DFT results

With DFT-r2SCAN, we obtain for Nb₃Ti₃Zr (space group P2₁/m) a convex hull distance ΔE_hull of 84 meV atom⁻¹, a cohesive energy of 5.49 eV atom⁻¹, a N(EF) of 1.28 per eV per atom, an unrenormalized Sommerfeld coefficient γ0 of 21.14 mJ/(mol K²) and a crystal density of 6.62 g/cm3.

With DFT-r2SCAN, we obtain for orthorhombic La₄Ni₃O₁₀ (space group Cmce) a convex hull distance ΔE_hull of 0.0 meV atom⁻¹, a cohesive energy of 6.11 eV atom⁻¹, a N(EF) of 0.11 per eV per atom, an unrenormalized Sommerfeld coefficient γ0 of 4.6 mJ/(mol K²) and a crystal density of 7.15 g/cm3. When La4Ni3O10 (Fmmm) is measured, the density is 7.16 g/cm³ (powder, 298 K, from literature cell parameters, X-ray density).

With DFT-r2SCAN, we obtain for Mg₈PtZn₂ (space group C2/m) a convex hull distance ΔE_hull of 33 meV atom⁻¹, a cohesive energy of 2.27 eV atom⁻¹, a N(EF) of 0.29 per eV per atom, an unrenormalized Sommerfeld coefficient γ0 of 7.4 mJ/(mol K²), a crystal density of 4.07 g/cm3 and a formation energy E_f calculated with spin–orbit coupling (SOC) of -0.230 eV atom⁻¹.

With DFT-r2SCAN, we obtain for VAlB (space group Cmcm) a convex hull distance ΔE_hull of 45 meV atom⁻¹, a cohesive energy of 5.40 eV atom⁻¹, a N(EF) of 0.52 per eV per atom, an unrenormalized Sommerfeld coefficient γ0 of 3.66 mJ/(mol K²) and a crystal density of 4.53 g/cm3.

With DFT-r2SCAN, we obtain for Cr₄Mn (space group I4/m) a convex hull distance ΔE_hull of 35 meV atom⁻¹, a cohesive energy of 3.40 eV atom⁻¹, a N(EF) of 0.58 per eV per atom, an unrenormalized Sommerfeld coefficient γ0 of 6.85 mJ/(mol K²) and a crystal density of 6.50 g/cm3.

Calculations on Ga₃InPt₄Sr₂ (space group P4̄m2) with DFT-r2SCAN yield a convex hull distance ΔE_hull of 12 meV atom⁻¹, a cohesive energy of 4.62 eV atom⁻¹, a N(EF) of 0.44 per eV per atom, an unrenormalized Sommerfeld coefficient γ0 of 10.5 mJ/(mol K²), a crystal density of 10.31 g/cm3 and a formation energy E_f calculated with spin–orbit coupling (SOC) of -0.869 eV atom⁻¹.

With DFT-r2SCAN, we obtain for NiPtSc₂ (space group Fm3̄m) a convex hull distance ΔE_hull of 0.0 meV atom⁻¹, a cohesive energy of 5.50 eV atom⁻¹, a N(EF) of 0.61 per eV per atom, an unrenormalized Sommerfeld coefficient γ0 of 5.80 mJ/(mol K²), a crystal density of 8.53 g/cm3 and a formation energy E_f calculated with spin–orbit coupling (SOC) of -0.899 eV atom⁻¹.

Calculations on YCr2Al20 (space group Fd-3m) with DFT-r2SCAN yield a convex hull distance ΔE_hull of 10 meV atom⁻¹, a cohesive energy of 3.75 eV atom⁻¹, a N(EF) of 0.42 per eV per atom, an unrenormalized Sommerfeld coefficient γ0 of 23.0 mJ/(mol K²) and a crystal density of 3.29 g/cm3.